Simulation summary

Sc3GaH12 (R-3m) by GGA-PBEsol => unit cell volume (hexagonal axes, 48 atoms) 760.6 Å³
Bi2Se2ICl (Pmn21) by r²SCAN => unit cell volume 404.1 Å³, number of atoms in the cell 12, volume per atom 33.67 Å³
ScGe (Cmcm) by LAK => unit cell volume 156.5 Å³, number of formula units Z 4
Mn2CoZnF8 (Immm) by GGA-PBE => unit cell volume (24 atoms) 307.7 Å³